Calculated properties

compound & symmetry & theory & computed smallest valence-to-conduction band separation at the same k-point [eV] \\
\hline
HgCdAsBr & Pmma, no. 51 & hybrid DFT (HSE06) & 2.03 \\
Cs₂Hg₃Te₄ & Ibam, no. 72 & hybrid DFT (HSE06) & 2.00 \\
Cs₄KLiGa₂F₁₂ & R3̄m, no. 166 & hybrid DFT (HSE06) & 8.69 \\
nickel diphosphate & C2/m, no. 12 & r2SCAN+U & 4.22 \\